{"compound": "orthorhombic V2MgO5", "space_group": "Cmcm", "method": "r2SCAN meta-GGA", "conventional cell volume [Å³]": 403.2, "number of formula units Z": 4}
{"compound": "tetragonal K2OsO6H4", "space_group": "I4/mmm", "method": "r2SCAN+rVV10", "unit-cell volume [Å³]": 268.1, "number of formula units Z": 2}
{"compound": "orthorhombic SnZnN2", "space_group": "Pmc2_1", "method": "LAK", "volume of the conventional unit cell (Z = 2) [Å³]": 111.3}
{"compound": "antifluorite SnMg2", "method": "r2SCAN+D3(BJ)", "unit cell volume (Z = 4) [Å³]": 301.6}